Calculations on hexagonal In2CaP2 [No. 194] with r²SCAN yield a lattice contribution to the thermal conductivity along a at room temperature (Boltzmann transport, r2SCAN functional) of 6.33 W/m-K, a b-axis lattice thermal conductivity at room temperature from the Boltzmann transport equation with r2SCAN of 6.33 W/m-K, a c-axis lattice thermal conductivity at room temperature from the Boltzmann transport equation with r2SCAN of 5.39 W/m-K, a κ-weighted median phonon MFP (r2SCAN, BTE, 300 K) of 77.1 nm, a Tr(κ_L)/3 of the isotopically pure material at room temperature (BTE, r2SCAN functional) of 6.04 W/m-K and a r2SCAN BTE 4ph share of heat-carrying phonon scattering at room temperature of 5.0 %.

Calculations on tetragonal zinc orthotitanate with r²SCAN yield a lattice contribution to the thermal conductivity along a at room temperature (Boltzmann transport, r2SCAN functional) of 5.17 W/m-K, a b-axis lattice thermal conductivity at room temperature from the Boltzmann transport equation with r2SCAN of 5.17 W/m-K, a c-axis lattice thermal conductivity at room temperature from the Boltzmann transport equation with r2SCAN of 5.14 W/m-K, a κ-weighted median phonon MFP (r2SCAN, BTE, 300 K) of 93.6 nm, a Tr(κ_L)/3 of the isotopically pure material at room temperature (BTE, r2SCAN functional) of 5.19 W/m-K and a r2SCAN BTE 4ph share of heat-carrying phonon scattering at room temperature of 9.9 %.

Calculations on Ca6HfO8 [Fm-3m] with r²SCAN yield a lattice contribution to the thermal conductivity along a at room temperature (Boltzmann transport, r2SCAN functional) of 7.53 W/m-K, a b-axis lattice thermal conductivity at room temperature from the Boltzmann transport equation with r2SCAN of 7.53 W/m-K, a c-axis lattice thermal conductivity at room temperature from the Boltzmann transport equation with r2SCAN of 7.53 W/m-K, a κ-weighted median phonon MFP (r2SCAN, BTE, 300 K) of 52.8 nm, a Tr(κ_L)/3 of the isotopically pure material at room temperature (BTE, r2SCAN functional) of 7.59 W/m-K and a r2SCAN BTE 4ph share of heat-carrying phonon scattering at room temperature of 4.2 %.

Calculations on spinel magnesium indium sulfide with r²SCAN yield a lattice contribution to the thermal conductivity along a at room temperature (Boltzmann transport, r2SCAN functional) of 6.68 W/m-K, a b-axis lattice thermal conductivity at room temperature from the Boltzmann transport equation with r2SCAN of 6.68 W/m-K, a c-axis lattice thermal conductivity at room temperature from the Boltzmann transport equation with r2SCAN of 6.68 W/m-K, a κ-weighted median phonon MFP (r2SCAN, BTE, 300 K) of 141.4 nm, a Tr(κ_L)/3 of the isotopically pure material at room temperature (BTE, r2SCAN functional) of 6.70 W/m-K and a r2SCAN BTE 4ph share of heat-carrying phonon scattering at room temperature of 8.0 %.

With r2SCAN+rVV10, we obtain for orthorhombic scandium(III) selenide [No. 70] a lattice contribution to the thermal conductivity along a at room temperature (Boltzmann transport, r2SCAN functional) of 4.64 W/m-K, a b-axis lattice thermal conductivity at room temperature from the Boltzmann transport equation with r2SCAN of 4.79 W/m-K, a c-axis lattice thermal conductivity at room temperature from the Boltzmann transport equation with r2SCAN of 4.37 W/m-K, a κ-weighted median phonon MFP (r2SCAN, BTE, 300 K) of 69.4 nm, a Tr(κ_L)/3 of the isotopically pure material at room temperature (BTE, r2SCAN functional) of 4.67 W/m-K and a r2SCAN BTE 4ph share of heat-carrying phonon scattering at room temperature of 3.7 %.

Calculations on hexagonal ZnKAs [No. 194] with r2SCAN+rVV10 yield a lattice contribution to the thermal conductivity along a at room temperature (Boltzmann transport, r2SCAN functional) of 5.77 W/m-K, a b-axis lattice thermal conductivity at room temperature from the Boltzmann transport equation with r2SCAN of 5.77 W/m-K, a c-axis lattice thermal conductivity at room temperature from the Boltzmann transport equation with r2SCAN of 1.62 W/m-K, a κ-weighted median phonon MFP (r2SCAN, BTE, 300 K) of 26.4 nm, a Tr(κ_L)/3 of the isotopically pure material at room temperature (BTE, r2SCAN functional) of 4.47 W/m-K and a r2SCAN BTE 4ph share of heat-carrying phonon scattering at room temperature of 15.2 %.

Calculations on orthorhombic RhSc3O [No. 63] with r²SCAN (remark: without scattering by electrons; metallic, and in good metals electrons carry most of the heat; the lattice part leaves out scattering by electrons, so may be too high) yield a lattice contribution to the thermal conductivity along a at room temperature (Boltzmann transport, r2SCAN functional) of 5.70 W/m-K, a b-axis lattice thermal conductivity at room temperature from the Boltzmann transport equation with r2SCAN of 2.90 W/m-K, a c-axis lattice thermal conductivity at room temperature from the Boltzmann transport equation with r2SCAN of 4.11 W/m-K, a Tr(κ_L)/3 of the isotopically pure material at room temperature (BTE, r2SCAN functional) of 4.24 W/m-K and a phonon thermal conductivity κ_ph in the direction where it is highest, from the Boltzmann equation with r2SCAN at room temperature of 5.70 W/m-K.

With r²SCAN, we obtain for monoclinic Be2Si2As3P [No. 5] a lattice contribution to the thermal conductivity along a at room temperature (Boltzmann transport, r2SCAN functional) of 92.75 W/m-K, a b-axis lattice thermal conductivity at room temperature from the Boltzmann transport equation with r2SCAN of 90.58 W/m-K, a c-axis lattice thermal conductivity at room temperature from the Boltzmann transport equation with r2SCAN of 88.62 W/m-K, a κ-weighted median phonon MFP (r2SCAN, BTE, 300 K) of 597.5 nm, a Tr(κ_L)/3 of the isotopically pure material at room temperature (BTE, r2SCAN functional) of 91.39 W/m-K and a r2SCAN BTE 4ph share of heat-carrying phonon scattering at room temperature of 8.0 %.

Calculations on BeZnGe2As4 [I-42m] with r2SCAN+rVV10 (remark: without scattering by electrons) yield a lattice contribution to the thermal conductivity along a at room temperature (Boltzmann transport, r2SCAN functional) of 32.75 W/m-K, a b-axis lattice thermal conductivity at room temperature from the Boltzmann transport equation with r2SCAN of 32.75 W/m-K, a c-axis lattice thermal conductivity at room temperature from the Boltzmann transport equation with r2SCAN of 24.99 W/m-K, a Tr(κ_L)/3 of the isotopically pure material at room temperature (BTE, r2SCAN functional) of 31.78 W/m-K and a phonon thermal conductivity κ_ph in the direction where it is highest, from the Boltzmann equation with r2SCAN at room temperature of 32.75 W/m-K.

Calculations on CoBO3 [C2/c] with r²SCAN yield a lattice contribution to the thermal conductivity along a at room temperature (Boltzmann transport, r2SCAN functional) of 57.09 W/m-K, a b-axis lattice thermal conductivity at room temperature from the Boltzmann transport equation with r2SCAN of 66.22 W/m-K, a c-axis lattice thermal conductivity at room temperature from the Boltzmann transport equation with r2SCAN of 85.56 W/m-K, a κ-weighted median phonon MFP (r2SCAN, BTE, 300 K) of 165.0 nm, a Tr(κ_L)/3 of the isotopically pure material at room temperature (BTE, r2SCAN functional) of 70.75 W/m-K and a r2SCAN BTE 4ph share of heat-carrying phonon scattering at room temperature of 1.0 %.

With r2SCAN+rVV10, we obtain for tetragonal Cd3Cs2Te4 [No. 132] a lattice contribution to the thermal conductivity along a at room temperature (Boltzmann transport, r2SCAN functional) of 0.75 W/m-K, a b-axis lattice thermal conductivity at room temperature from the Boltzmann transport equation with r2SCAN of 0.75 W/m-K, a c-axis lattice thermal conductivity at room temperature from the Boltzmann transport equation with r2SCAN of 0.54 W/m-K, a κ-weighted median phonon MFP (r2SCAN, BTE, 300 K) of 14.5 nm, a Tr(κ_L)/3 of the isotopically pure material at room temperature (BTE, r2SCAN functional) of 0.68 W/m-K and a r2SCAN BTE 4ph share of heat-carrying phonon scattering at room temperature of 14.8 %.

With r2SCAN+rVV10, we obtain for orthorhombic Cd2SbAs [No. 29] a lattice contribution to the thermal conductivity along a at room temperature (Boltzmann transport, r2SCAN functional) of 0.92 W/m-K, a b-axis lattice thermal conductivity at room temperature from the Boltzmann transport equation with r2SCAN of 0.91 W/m-K, a c-axis lattice thermal conductivity at room temperature from the Boltzmann transport equation with r2SCAN of 1.19 W/m-K, a κ-weighted median phonon MFP (r2SCAN, BTE, 300 K) of 56.6 nm, a Tr(κ_L)/3 of the isotopically pure material at room temperature (BTE, r2SCAN functional) of 1.01 W/m-K and a r2SCAN BTE 4ph share of heat-carrying phonon scattering at room temperature of 16.0 %.